At the r²SCAN+rVV10 shifted to the HSE06 gap level, C$_{16}$H$_{14}$ClNO$_{4}$ (P$\bar{1}$) shows a refractive index at 589 nm (at 45° from b) of 1.60, a refractive index at 589 nm (at 50° from b) of 1.93 and a refractive index at 589 nm (at 41° from a) of 2.03.
According to r²SCAN+rVV10, HfZrSeS$_{5}$ (Pm) has an electron mass (at 2° from a) of 0.32 m_e, an electron mass (along b) of 0.50 m_e and an electron mass (at 2° from the normal to the ab plane) of 4.4 m_e.
According to HSE06+D3(BJ), TiPtS2Se2 (P-3m1) (on the lattice of HfPtS2Se2) has a calculated smallest direct gap of 0.230 eV.
According to r²SCAN+rVV10, LiAgCu$_{2}$Br$_{4}$ (I$\bar{4}$2m) has an electrons per atom (filled shells, Ag 4d) of 9.9, a band centre from the valence band top (filled shells, Ag 4d) of -3.34 eV, an electrons per atom (filled shells, Cu 3d) of 9.9, a band centre from the valence band top (filled shells, Cu 3d) of -0.88 eV, an electrons per atom (filled shells, Br 4p) of 5.6 and a band centre from the valence band top (filled shells, Br 4p) of -4.16 eV.
At the HSE06 with spin–orbit coupling level, positive charge carriers (holes) in B1 CsI shows a Seebeck coefficient at 300 K (doping 1e+18 per cm³) of 673 μV/K, a Seebeck coefficient at 300 K (doping 1e+19 per cm³) of 476 μV/K, a Seebeck coefficient at 300 K (doping 1e+20 per cm³) of 284 μV/K and a Seebeck coefficient at 300 K (doping 1e+21 per cm³) of 127 μV/K.
At the r2SCAN meta-GGA level, MgTiN$_{2}$ (R$\bar{3}$m) shows a calculated band gap of 0.6 eV.
According to r²SCAN+rVV10, NiAl(110) on N-ended TaN(0001) (tungsten carbide structure) has a work of separation of 3.74 J/m², a work of adhesion (at most twice the metal's surface energy) of 3.74 J/m², a contact angle of 29 degrees and a spacing of 1.49 Å.
At the r²SCAN with spin–orbit coupling level, BaYAgSe2S (Cmcm) shows a undoped Seebeck coefficient with scattering by density of states (900 K) of -465 μV/K.
According to r2SCAN meta-GGA, NiFe(PO4)2 (R3) has a magnetisation of 0.50 T and a spin polarisation at Fermi level of 100 %.
At the r²SCAN+U+rVV10 level, VO(SO$_{4}$)·5H$_{2}$O (Pmn2$_{1}$) shows an other spins edge below the valence band top of 1.13 eV and an other spins edge above the conduction band bottom of 0.76 eV.
According to r²SCAN+U shifted to the HSE06 gap, MnInCl$_{2}$F (P4/mmm) has a refractive index at 589 nm (across c) of 2.16 and a refractive index at 589 nm (along c) of 2.19.
According to r²SCAN+rVV10, IrTe$_{8}$I$_{5}$ (P$\bar{1}$) has an electrons per atom (filled shells, Ir 5d) of 8.1, a band centre from the valence band top (filled shells, Ir 5d) of -2.65 eV, an electrons per atom (filled shells, Te 5s) of 1.9, a band centre from the valence band top (filled shells, Te 5s) of -11.23 eV, an electrons per atom (filled shells, Te 5p) of 3.8 and a band centre from the valence band top (filled shells, Te 5p) of -3.21 eV.
According to r2SCAN meta-GGA, CrMnAl (I4mm) has a formation energy of -0.2 eV per atom.
According to r2SCAN meta-GGA, Y$_{3}$Cu$_{3}$Ga$_{8}$ (C2/m) has a colour CIELAB (L*) of 81, a colour CIELAB (a*) of -1, a colour CIELAB (b*) of 2 and a colour CIELAB (C*) of 2.
According to r²SCAN+rVV10, amorphous lanthanum aluminum hafnium zirconium oxynitride (La$_{0.43}$Al$_{0.22}$Hf$_{0.18}$Zr$_{0.17}$O$_{0.735}$N$_{0.626}$) (remark: a learned potential made the glass; this method failed its lab check; its conductivities tend to be low) has a Allen-Feldman thermal conductivity (600 K) of 0.820 W/(m K).
According to r²SCAN+rVV10 with HSE06 band edges, cubic HfO$_{2}$(110) contacted by monoclinic MoO$_{2}$(10$\bar{1}$), lattice match 3 (remark: this method failed a lab check: a barrier's change between two metals on one substrate) has an electron barrier of 2.54 eV and a hole barrier of 2.89 eV.
At the PET-MAD-S 1.6 (machine-learned potential) level, WRh$_{5}$ (Amm2) (remark: without LO-TO splitting) shows a highest zone-center phonon of 241 cm⁻¹.
According to HSE06 hybrid DFT, TeO$_{2}$ (P4$_{1}$2$_{1}$2) has an energy above competing phases of -77 meV/atom.
At the HSE06 hybrid DFT level, Ti$_{2}$Cu$_{3}$ (P4/nmm) (+3.6% (001) biaxial strain) shows a magnetic moment of 0.1 μB per atom.
According to DFT (PBEsol), YSc$_{2}$InN$_{4}$ (P4/mmm) (-1% (001) biaxial strain) (remark: doubtful) has a lowest optical phonon at the zone centre (negative if imaginary) of -157.2 cm⁻¹.
At the r²SCAN shifted to the HSE06 gap with spin–orbit coupling level, Ba2LaPaAs4 (P2/m) shows a calculated onset above band gap of 0.30 eV, an onset of direct absorption at 10 per μm of 1.25 eV, a direct absorption at 589 nm of 28 per μm and an efficiency of an ideal solar cell 0.5 μm thick by direct absorption of 10.1 %.
At the HSE06 hybrid DFT level, K$_{4}$Mg$_{2}$PbSn (Amm2) shows a calculated band gap of 0.2 eV.
At the r²SCAN+rVV10 level, C$_{15}$H$_{18}$N$_{2}$O$_{2}$S (P$\bar{1}$) shows an electrons per atom (filled shells, C 2p) of 2.9, a band centre from the valence band top (filled shells, C 2p) of -4.84 eV, an electrons per atom (filled shells, H 1s) of 0.6, a band centre from the valence band top (filled shells, H 1s) of -5.28 eV, an electrons per atom (filled shells, O 2p) of 4.8 and a band centre from the valence band top (filled shells, O 2p) of -3.36 eV.
At the r2SCAN meta-GGA level, Ta3NbRu (C2/m) shows a width of hyperbolic range of 0.00 eV and a mean interband ε2 from 800 to 2500 nm of 58.
According to HSE06 with r²SCAN's spin-orbit shift, a bilayer with SnS$_{2}$ on top of MoSi$_{2}$N$_{4}$ has a calculated lower sheet's gap of 2.40 eV and a calculated upper sheet's gap of 2.46 eV.
At the r²SCAN+rVV10 level, Y2MnFe (R3m) shows a states at the Fermi level of 0.76 per eV per atom.
At the HSEsol level, Ag$_{2}$SnSe$_{3}$ (Cmc2$_{1}$) shows a calculated smallest direct gap of 0.703 eV.
At the r²SCAN+rVV10 level, SrCaTe$_{2}$ (R$\bar{3}$m) shows a bulk over shear modulus of 1.56, a longitudinal sound speed of 3.96 km/s, a transverse sound speed of 2.33 km/s, a mean sound speed of 2.58 km/s, a Debye temperature of 236 K and a minimum lattice thermal conductivity of 0.45 W/(m K).
At the r2SCAN meta-GGA level, Sr$_{6}$Ag$_{5}$ (Immm) shows an elastic constant (C44) of 8.7 GPa, an elastic constant (C55) of 15.1 GPa and an elastic constant (C66) of 9.4 GPa.
According to SG4, Rh substituting for Pd in pyrite-type PdN2 (Pa-3) (1 in 8) (remark: doubtful) has a substitution energy of -0.7 eV.
At the r²SCAN with HSE06 band edges level, crystalline NbZrC$_{2}$/HfO$_{2}$ (remark: a learned potential made the glass; doubtful) shows a hole barrier of 3.889 eV.
At the SevenNet-l3i5 (machine-learned potential) level, CdSnS$_{2}$(11$\bar{2}$0) (P6$_{3}$mc) (d$_{slab}$ = 4.0 Å) shows a surface energy of 0.2 J/m².